Calculated properties

AuFr (Fm-3m, cubic) was studied in r²SCAN, where its crystal density equals 6.97 g/cm³ and its energy above the convex hull of competing phases equals 63 meV per atom.
Within r2SCAN with HSE06 band edges, a Co atom occupying a Mg lattice site (Co$_\text{Mg}$) in Sn$_2$MgO$_3$ (Pnma, orthorhombic) (in the growth that favours it most) is found to have a defect formation energy at mid-gap of 0.57 eV.
Within r2SCAN + SOC, electrons in AuGeP (C2, monoclinic) (remark: The undoped crystal's own electrons and holes change the coefficient by 10 μV/K or more up to 10¹⁸ per cm³ at 600 K and up to 10¹⁹ at 900 K, and the second set's often at heavier doping and lower temperature too. Those values, of which some even have their sign reversed, hang on the gap, and on giving electrons and holes the same relaxation time. r2SCAN usually makes a gap too narrow. HSE06 gives these bands a gap of 0.57 eV) is found to have a Seebeck coefficient at 900 K and a carrier concentration of 1e+18 cm⁻³ of 23 μV K⁻¹, a Seebeck coefficient at 900 K and a carrier concentration of 1e+19 cm⁻³ of -177 μV K⁻¹, a Seebeck coefficient at 900 K and a carrier concentration of 1e+20 cm⁻³ of -248 μV K⁻¹ and a Seebeck coefficient at 900 K and a carrier concentration of 1e+21 cm⁻³ of -127 μV K⁻¹.
Within r2SCAN and r2SCAN+rVV10, MgZnTe2 (Pmn21) (remark: signs depend on the cell's orientation) is found to have an electrooptic constant r$_{13}$ of 2.95 pm/V, an electrooptic constant r$_{51}$ of 2.76 pm/V, an electrooptic constant r$_{23}$ of -2.59 pm/V, an electrooptic constant r$_{42}$ of -2.52 pm/V and an electrooptic constant r$_{33}$ of 0.10 pm/V.